First-principles data

According to r2SCAN+SOC, intermetallic Ta2CoAl3 [R-3m] has a cell volume (hexagonal axes) of 261.3 Å³ and a number of formula units Z of 3.
At the PBE+U level, CsTlCrO3 (cesium thallium chromium oxide) [Cmcm] shows a volume of the unit cell (Z = 4) of 495.6 Å³.
According to PBE+D3(BJ), 1T-TiSe2 has a unit cell volume (Z = 1) of 61.48 Å³.
At the DFT (PBEsol) level, HfGa2F8 (hafnium gallium fluoride) [C2/m] shows a cell volume V (Z = 2) of 314.6 Å³.
According to r2SCAN meta-GGA, Ba1 O2 Se1 Zr1 [P4/mmm] has a cell volume (5 atoms) of 98.57 Å³.
At the r2SCAN meta-GGA level, CsPbBr3 (cesium lead bromide) [I4/mcm] shows a unit-cell volume of 809.0 Å³ and a number of atoms in the cell of 20.
At the r2SCAN meta-GGA level, H1 N2 P1 [P2_12_12_1] shows a unit cell volume (Z = 4) of 154.9 Å³.
At the r2SCAN meta-GGA level, Ba2Po5Te [P4/mmm] shows a cell volume (Z = 1) of 334.7 Å³.
According to r2SCANh, ScNi [Pm-3m] has a unit cell volume of 31.02 Å³, a number of atoms in the cell of 2 and a volume per atom of 15.51 Å³.
According to r2SCAN meta-GGA, HfTaB2 (hafnium tantalum boride) [Amm2] has a volume of the unit cell (8 atoms) of 96.00 Å³ and a volume per atom of 12.00 Å³.
At the DFT (PBE) level, S5 Se2 Zn7 [R3m] shows a volume of the unit cell (hexagonal axes, Z = 3) of 891.9 Å³.
According to SevenNet-l3i5 (machine-learned potential), HfTi2Se6 [C2/m] has a conventional cell volume (Z = 2) of 439.6 Å³ and a volume per atom of 24.42 Å³.